DFT results

When GaInNAs (P3m1, No. 156) is calculated with BEEF-vdW, the formation energy is 0.04 eV per atom.

We ran DFT (r2SCAN) on Zr2IrZn6 (P-3m1) and found that its formation energy is -0.35 eV per atom.

We ran DFT (r2SCAN) on TaNp₃U₂N₆ (C2/m, No. 12) and found that its formation energy is -1.52 eV per atom.

When OsHf₆Sb₂ (P6̄2m, No. 189) is calculated with DFT (PBEsol), the formation energy is -0.51 eV per atom.